First-principles data

When Pb2Si4CGe5 (R3) is calculated with r²SCAN, the cell volume (hexagonal axes) is 753.5 Å³, the number of atoms in the cell is 36 and the volume per atom is 20.93 Å³.

When Rb2InAuH6 (I4/mmm) is calculated with PET-MAD-S 1.6 (machine-learned potential), the unit cell volume is 297.8 Å³ and the number of formula units Z is 2.

We ran MACE-MPA-0 (machine-learned potential) on ferroelectric NbLiO₃ (R3c, no. 161) and found that its unit-cell volume (hexagonal axes, 30 atoms) is 335.5 Å³.

We ran OFR2 on In₂Au (Fm-3m, no. 225) and found that its volume of the unit cell (Z = 4) is 278.9 Å³.

When Ni8Nb15MoO48 (P1) is calculated with r²SCAN+U, the unit cell volume is 805.0 Å³ and the number of atoms in the cell is 72.

We ran BEEF-vdW on Al₂Pd₄La (I4/mmm, no. 139) and found that its volume of the conventional unit cell is 252.0 Å³, its number of atoms in the cell is 14 and its volume per atom is 18.00 Å³.

We ran BEEF-vdW on ZrAlAgTe₄ (I-4, no. 82) and found that its unit cell volume (14 atoms) is 508.0 Å³.

We ran r²SCAN on VO (Pmmn) and found that its unit-cell volume is 38.88 Å³ and its number of formula units Z is 2.

When GePbSi₂C₃Sn (Cm, no. 8) is calculated with GGA-PBEsol, the unit cell volume is 251.8 Å³ and the number of atoms in the cell is 16.

When V₂ZrHfGe₂ (I4mm, no. 107) is calculated with PET-OMAD-S (machine-learned potential), the conventional cell volume (12 atoms) is 195.2 Å³.

When AlAgPtCo (F-43m, no. 216) is calculated with AM05, the cell volume V (16 atoms) is 220.7 Å³.

We ran r²SCAN+rVV10 on SnCuP (P-3m1, no. 164) and found that its unit cell volume is 1333 Å³, its number of atoms in the cell is 72 and its volume per atom is 18.52 Å³.